According to MACE-MPA-0 (machine-learned potential), In₂CoNiSn₂ (space group R3m, No. 160) has a formation energy of -0.11 eV/atom.
According to r²SCAN, BaRh₂Ga₂ (space group I4/mmm, No. 139) has a formation energy of -0.71 eV/atom.
According to r²SCAN, EuAlSn (space group P63/mmc) has a formation energy of -0.58 eV/atom.
At the PET-OMat-S (machine-learned potential) level, Sr₂Fe₂BiAsN (space group Cm, No. 8) ((1+1) SL) (remark: not the ground state) shows a formation energy of -0.52 eV/atom.
At the r²SCANh level, Ba₂ZnO₃ (space group C2/c, No. 15) shows a formation energy of -2.46 eV/atom.
According to r²SCAN, AuSn₅ (space group Cmmm, No. 65) has a formation energy of 0.18 eV/atom.
At the r²SCAN+rVV10 level, C₁₄H₁₄Cl₂HgN₂O (space group P1̄, No. 2) shows a formation energy of -0.14 eV/atom.
At the r²SCAN+rVV10 level, C₈H₂₀Br₄N₂Pb (space group P2₁/c, No. 14) shows a formation energy of -0.29 eV/atom.
At the SG4 level, Sn₆CuTe₂ (space group P6̄2m, No. 189) shows a formation energy of -0.06 eV/atom.
According to r²SCAN, RaHfTeO₆ (space group P3̄1c, No. 163) has a formation energy of -2.54 eV/atom.
At the PET-OMat-S (machine-learned potential) level, Rb2Ag2ThS4 (space group C2/m) shows a formation energy of -1.19 eV/atom.
According to r²SCAN+D3(BJ), BeCu₂GeS₄ (space group Ama2, No. 40) (remark: doubtful: it includes the strain energy of another functional's geometry) has a formation energy of -0.64 eV/atom.